| Crystal | Symmetry | Case | Theory | Remark | Result |
|---|---|---|---|---|---|
| glassy SiO (atomic ratio Si:O = 33.3:66.7) | - | Cu_i, mean over sites | HSE06 | this method failed its lab check; a learned potential made the glass; HSE06 spreads holes too much in silica | (+2/+1) thermodynamic transition level above the valence band edge 0.67 eV; (+2/+1) thermodynamic transition level below the conduction band edge 6.82 eV; (+1/0) thermodynamic transition level above the valence band edge 5.37 eV; (+1/0) thermodynamic transition level below the conduction band edge 2.12 eV; (0/-1) thermodynamic transition level above the valence band edge 5.83 eV; (0/-1) thermodynamic transition level below the conduction band edge 1.66 eV |
| CaHfTi2O7 | P-1 | Hf vacancy, site 2i at 0.25 1.0 0.48 | r2SCAN with HSE06 band edges | - | (+1/0) thermodynamic transition level above the valence band edge 1.52 eV; (+1/0) thermodynamic transition level below the conduction band edge 3.11 eV; (0/-4) thermodynamic transition level above the valence band edge 1.99 eV; (0/-4) thermodynamic transition level below the conduction band edge 2.64 eV |
| calcite-type scandium borate | - | N_O | r2SCAN with HSE06 band edges | further charges may be stable | (+3/+2) thermodynamic transition level above the valence band edge 1.44 eV; (+3/+2) thermodynamic transition level below the conduction band edge 4.86 eV; (+2/0) thermodynamic transition level above the valence band edge 1.60 eV; (+2/0) thermodynamic transition level below the conduction band edge 4.69 eV; (0/-1) thermodynamic transition level above the valence band edge 2.85 eV; (0/-1) thermodynamic transition level below the conduction band edge 3.45 eV |
| lanthanum zirconate | C2/m | La_i | HSE06 | further charges may be stable | (+3/+2) thermodynamic transition level above the valence band edge 3.92 eV; (+3/+2) thermodynamic transition level below the conduction band edge 1.72 eV; (+2/+1) thermodynamic transition level above the valence band edge 4.50 eV; (+2/+1) thermodynamic transition level below the conduction band edge 1.14 eV; (+1/-1) thermodynamic transition level above the valence band edge 5.47 eV; (+1/-1) thermodynamic transition level below the conduction band edge 0.17 eV |
| chalcopyrite BeSiP2 | - | V_Be | HSE06 | further charges may be stable | (+2/0) thermodynamic transition level above the valence band edge 0.36 eV; (+2/0) thermodynamic transition level below the conduction band edge 1.51 eV; (0/-1) thermodynamic transition level above the valence band edge 0.61 eV; (0/-1) thermodynamic transition level below the conduction band edge 1.27 eV; (-1/-2) thermodynamic transition level above the valence band edge 1.08 eV; (-1/-2) thermodynamic transition level below the conduction band edge 0.79 eV |
| Hf3O3N2 | Cmcm | O_i | HSE06 | - | (0/-2) thermodynamic transition level above the valence band edge 1.79 eV; (0/-2) thermodynamic transition level below the conduction band edge 2.79 eV |
| hafnium titanate | I41/a | Nb_Hf | HSE06 | further charges may be stable | (+1/0) thermodynamic transition level above the valence band edge 3.34 eV; (+1/0) thermodynamic transition level below the conduction band edge 1.62 eV |
| cesium holmium cadmium telluride CsHoCdTe3 | Cmcm | Cd_Ho | r2SCAN+rVV10 with HSE06 band edges | further charges may be stable; 4f levels left out | (0/-1) thermodynamic transition level above the valence band edge 0.42 eV; (0/-1) thermodynamic transition level below the conduction band edge 1.77 eV |
| magnesium oxide | Fm-3m | V_O | r2SCAN | - | (+2/+1) thermodynamic transition level above the valence band edge 1.76 eV; (+1/0) thermodynamic transition level above the valence band edge 3.08 eV |
| marcasite FeS2 | Pnnm | Br on S's site | r2SCAN with HSE06 band edges | - | (+1/0) thermodynamic transition level above the valence band edge 1.32 eV; (+1/0) thermodynamic transition level below the conduction band edge 0.92 eV; (0/-1) thermodynamic transition level above the valence band edge 1.82 eV; (0/-1) thermodynamic transition level below the conduction band edge 0.42 eV |
| BaTeS3 | Pnma | interstitial Ba | DD-RSH-CAM | further charges may be stable | (+2/0) thermodynamic transition level above the valence band edge 1.80 eV; (+2/0) thermodynamic transition level below the conduction band edge 1.33 eV |
| rhombohedral dysprosium oxyfluoride | - | Mg_Dy | HSE06 | further charges may be stable; 4f levels left out | (0/-1) thermodynamic transition level above the valence band edge 1.01 eV; (0/-1) thermodynamic transition level below the conduction band edge 5.65 eV |
| magnesium cadmium sulfide Mg4CdS5 | I-4m2 | F_S, site 4f at 0 0.5 0.05 | HSE06 | - | (+1/-1) thermodynamic transition level above the valence band edge 2.64 eV; (+1/-1) thermodynamic transition level below the conduction band edge 1.10 eV |
| zircon-type hafnium silicate | - | N_i | DD-RSH-CAM | - | (+5/+3) thermodynamic transition level above the valence band edge 1.47 eV; (+5/+3) thermodynamic transition level below the conduction band edge 7.44 eV; (0/-1) thermodynamic transition level above the valence band edge 4.30 eV; (0/-1) thermodynamic transition level below the conduction band edge 4.62 eV; (-1/-3) thermodynamic transition level above the valence band edge 6.09 eV; (-1/-3) thermodynamic transition level below the conduction band edge 2.83 eV |
| cristobalite-type BAsO4 | I-4 | N on O's site | r2SCAN with HSE06 band edges | further charges may be stable | (+3/+1) thermodynamic transition level above the valence band edge 1.09 eV; (+3/+1) thermodynamic transition level below the conduction band edge 5.77 eV; (+1/0) thermodynamic transition level above the valence band edge 1.33 eV; (+1/0) thermodynamic transition level below the conduction band edge 5.53 eV; (0/-1) thermodynamic transition level above the valence band edge 3.61 eV; (0/-1) thermodynamic transition level below the conduction band edge 3.25 eV |
| potassium disilicate | Cc | V_O, site 4a at 0.4 0.08 0.22 | r2SCAN with HSE06 band edges | further charges may be stable | (+2/0) thermodynamic transition level above the valence band edge 2.98 eV; (+2/0) thermodynamic transition level below the conduction band edge 3.19 eV |
| WMoSe2S2 | P-6m2 | Nb_W | r2SCAN+rVV10 with HSE06 band edges | - | (0/-1) thermodynamic transition level above the valence band edge 0.09 eV; (0/-1) thermodynamic transition level below the conduction band edge 1.17 eV |
| yttrium silver magnesium fluoride YAgMgF6 | P42nm | Y_Mg | HSE06 | - | (+1/-1) thermodynamic transition level above the valence band edge 3.76 eV; (+1/-1) thermodynamic transition level below the conduction band edge 1.17 eV |
| rubidium tungstate | C2/m | Ta_W | DD-RSH-CAM | further charges may be stable | (+1/-1) thermodynamic transition level above the valence band edge 3.82 eV; (+1/-1) thermodynamic transition level below the conduction band edge 4.93 eV |
| lead hydroxyiodide | Pnma | F_O | r2SCAN with HSE06 band edges | - | (+1/-1) thermodynamic transition level above the valence band edge 2.34 eV; (+1/-1) thermodynamic transition level below the conduction band edge 1.34 eV |
| kappa-alumina | - | S_O, site 4a at 0.02 0.82 0.13 | r2SCAN with HSE06 band edges | further charges may be stable | (+4/+2) thermodynamic transition level above the valence band edge 1.00 eV; (+4/+2) thermodynamic transition level below the conduction band edge 6.00 eV; (+1/0) thermodynamic transition level above the valence band edge 1.85 eV; (+1/0) thermodynamic transition level below the conduction band edge 5.15 eV |
| high-temperature monoclinic bismuth phosphate | - | H_i | r2SCAN with HSE06 band edges | - | (+1/-1) thermodynamic transition level above the valence band edge 3.74 eV; (+1/-1) thermodynamic transition level below the conduction band edge 1.55 eV |
| H-type lanthanum disilicate | - | Cl_O, site 2i at 0.06 0.98 0.15 | HSE06 | - | (+1/-1) thermodynamic transition level above the valence band edge 4.79 eV; (+1/-1) thermodynamic transition level below the conduction band edge 2.09 eV |
| Ag2BeSiS4 | I-4 | Al_Be | HSE06 | - | (+1/-1) thermodynamic transition level above the valence band edge 3.08 eV; (+1/-1) thermodynamic transition level below the conduction band edge 0.31 eV |